Simulation summary

FeNi3 (Imm2) by r²SCAN → states at the Fermi level 1.05 per eV per atom
Ga$_4$Fe$_3$Zr$_2$ (Fmmm) by r²SCAN → mean Bader charge (Zr) 1.40 e, mean Bader charge (Fe) -0.38 e, mean Bader charge (Ga) -0.42 e